Q: What does r2SCAN+rVV10 with HSE06 band edges give for P-6m2 GaSe(0001) on Pa-3 MgSe2(100)?
A: The VBM of GaSe relative to MgSe$_2$ is 0.38 eV and the CBM of GaSe relative to MgSe$_2$ is -0.51 eV.

Q: What does r2SCAN+rVV10 with HSE06 band edges give for a CsBr(110) (Pm$\bar{3}$m)/PtS(101) (P4$_2$/mmc) heterostructure?
A: The VBM of CsBr relative to PtS is -1.58 eV and the CBM of CsBr relative to PtS is 2.42 eV.

Task: estimate the HSE06 result for an InGaSb$_2$(112) (P$\bar{4}$m2) [zincblende (110)]/CdSnAs$_2$(110) (I$\bar{4}$2d) heterostructure, lattice match 2 (remark: not checked against measurements).
Answer: VBM of InGaSb$_2$ relative to CdSnAs$_2$ 0.64 eV and CBM of InGaSb$_2$ relative to CdSnAs$_2$ 0.56 eV

Q: What does r2SCAN+rVV10 with HSE06 band edges give for R-3m BaTiF6(01-12) on P42/mcm AgTaF6(110)?
A: The VBM of BaTiF$_6$ relative to AgTaF$_6$ is -2.31 eV and the CBM of BaTiF$_6$ relative to AgTaF$_6$ is -0.866 eV.

Q: What does r2SCAN+rVV10 with HSE06 band edges give for P42/mnm GeO2(100) on I-42d SiO2(110)?
A: The VBM of GeO$_2$ relative to SiO$_2$ is 0.48 eV and the CBM of GeO$_2$ relative to SiO$_2$ is -3.60 eV.

Q: What does r2SCAN+rVV10 with HSE06 band edges give for a Si$_2$CN$_4$(100) (Aea2)/CdS(11$\bar{2}$0) (P6$_3$mc) heterostructure?
A: The VBM of Si$_2$CN$_4$ relative to CdS is -0.311 eV and the CBM of Si$_2$CN$_4$ relative to CdS is 3.27 eV.

Task: estimate the r2SCAN+rVV10 with HSE06 band edges result for Fm-3m LaN(100) on P-43m Cu3TaSe4(100).
Answer: VBM of LaN relative to Cu$_3$TaSe$_4$ 1.44 eV and CBM of LaN relative to Cu$_3$TaSe$_4$ -0.314 eV

Task: estimate the r2SCAN+rVV10 with HSE06 band edges result for a MoTe$_2$(0001) (P6$_3$/mmc)/InSe(0001) (R3m) heterostructure.
Answer: VBM of MoTe$_2$ relative to InSe 0.524 eV and CBM of MoTe$_2$ relative to InSe 0.609 eV

Q: What does r2SCAN+rVV10 with HSE06 band edges give for a Mg$_3$NF$_3$(100) (Pm$\bar{3}$m)/GeTe(100) (Fm$\bar{3}$m) heterostructure?
A: The VBM of Mg$_3$NF$_3$ relative to GeTe is -4.00 eV and the CBM of Mg$_3$NF$_3$ relative to GeTe is 1.20 eV.

Task: estimate the r2SCAN+rVV10 with HSE06 band edges result for a Xe(110) (Fm$\bar{3}$m)/CaSe(100) (Fm$\bar{3}$m) heterostructure, lattice match 2.
Answer: VBM of Xe relative to CaSe -3.17 eV and CBM of Xe relative to CaSe 0.956 eV

Q: What does r2SCAN+rVV10 with HSE06 band edges give for an In$_2$Si$_2$O$_7$(110) (C2/m)/MoS$_2$(0001) (P6$_3$/mmc) heterostructure?
A: The VBM of In$_2$Si$_2$O$_7$ relative to MoS$_2$ is -2.80 eV and the CBM of In$_2$Si$_2$O$_7$ relative to MoS$_2$ is 0.529 eV.

Task: estimate the r2SCAN+rVV10 with HSE06 band edges result for a BaTiO$_3$(11$\bar{2}$0) (R3m)/Ba$_2$CaWO$_6$(112) (I4/m) heterostructure.
Answer: VBM of BaTiO$_3$ relative to Ba$_2$CaWO$_6$ 0.264 eV and CBM of BaTiO$_3$ relative to Ba$_2$CaWO$_6$ -0.315 eV

Task: estimate the r2SCAN+rVV10 with HSE06 band edges result for Immm CsO(011) on I-42d MgSiAs2(100).
Answer: VBM of CsO relative to MgSiAs$_2$ 0.14 eV and CBM of CsO relative to MgSiAs$_2$ 1.61 eV

Task: estimate the r2SCAN+rVV10 with HSE06 band edges result for a SrS$_2$(100) (I4/mcm)/CuGaS$_2$(101) (I$\bar{4}$2d) heterostructure.
Answer: VBM of SrS$_2$ relative to CuGaS$_2$ 0.176 eV and CBM of SrS$_2$ relative to CuGaS$_2$ 0.368 eV

Q: What does r2SCAN+rVV10 with dielectric-dependent hybrid r2SCAN band edges give for a BeTe(110) (F$\bar{4}$3m)/Ga$_2$AsP(112) (P$\bar{4}$m2) [zincblende (110)] heterostructure, lattice match 2 (remark: not checked against measurements)?
A: The VBM of BeTe relative to Ga$_2$AsP is -0.13 eV and the CBM of BeTe relative to Ga$_2$AsP is 0.75 eV.

Task: estimate the r2SCAN+rVV10 with HSE06 band edges result for a CdAs$_2$O$_6$(10$\bar{1}$0) (P$\bar{3}$1m)/SrIn$_2$P$_2$(0001) (P6$_3$/mmc) heterostructure.
Answer: VBM of CdAs$_2$O$_6$ relative to SrIn$_2$P$_2$ -3.19 eV and CBM of CdAs$_2$O$_6$ relative to SrIn$_2$P$_2$ 0.03 eV

Q: What does r2SCAN+rVV10 with HSE06 band edges give for a BaWO$_4$(001) (I4$_1$/a)/NiO(100) (Fm$\bar{3}$m) heterostructure?
A: The VBM of BaWO$_4$ relative to NiO is -2.26 eV and the CBM of BaWO$_4$ relative to NiO is -0.68 eV.

Q: What does r2SCAN+rVV10 with HSE06 band edges give for a CdS(11$\bar{2}$0) (P6$_3$mc)/Ba$_2$ZnAs$_2$(010) (Ibam) heterostructure?
A: The VBM of CdS relative to Ba$_2$ZnAs$_2$ is -0.700 eV and the CBM of CdS relative to Ba$_2$ZnAs$_2$ is 0.375 eV.

Task: estimate the HSE06 result for an InP(110) (F$\bar{4}$3m)/AlGaAs$_2$(112) (P$\bar{4}$m2) [zincblende (110)] heterostructure, lattice match 2 (remark: not checked against measurements).
Answer: VBM of InP relative to AlGaAs$_2$ -0.13 eV and CBM of InP relative to AlGaAs$_2$ -0.50 eV

Q: What does r2SCAN+rVV10 with HSE06 band edges give for an AgCoO$_2$(0001) (P6$_3$/mmc)/CaPtF$_6$(01$\bar{1}$2) (R$\bar{3}$) heterostructure?
A: The VBM of AgCoO$_2$ relative to CaPtF$_6$ is 2.36 eV and the CBM of AgCoO$_2$ relative to CaPtF$_6$ is 0.50 eV.

Task: estimate the r2SCAN+rVV10 with dielectric-dependent hybrid r2SCAN band edges result for a MgGeP$_2$(100) (I$\bar{4}$2d)/ZnSiAs$_2$(100) (I$\bar{4}$2d) heterostructure, lattice match 3 (remark: not checked against measurements).
Answer: VBM of MgGeP$_2$ relative to ZnSiAs$_2$ -0.73 eV and CBM of MgGeP$_2$ relative to ZnSiAs$_2$ -0.24 eV

Task: estimate the r2SCAN+rVV10 with HSE06 band edges result for a KF(100) (Fm$\bar{3}$m)/Sr$_3$P$_2$O$_8$(01$\bar{1}$2) (R$\bar{3}$m) heterostructure.
Answer: VBM of KF relative to Sr$_3$P$_2$O$_8$ -1.72 eV and CBM of KF relative to Sr$_3$P$_2$O$_8$ -0.853 eV

Task: estimate the r2SCAN+rVV10 with HSE06 band edges result for a GaP(110) (F$\bar{4}$3m)/ZnSiAs$_2$(110) (I$\bar{4}$2d) heterostructure.
Answer: VBM of GaP relative to ZnSiAs$_2$ -0.386 eV and CBM of GaP relative to ZnSiAs$_2$ 0.133 eV

Task: estimate the r2SCAN+rVV10 with HSE06 band edges result for a NaBr(100) (Fm$\bar{3}$m)/LiI(100) (Fm$\bar{3}$m) heterostructure, lattice match 2.
Answer: VBM of NaBr relative to LiI -1.13 eV and CBM of NaBr relative to LiI -0.759 eV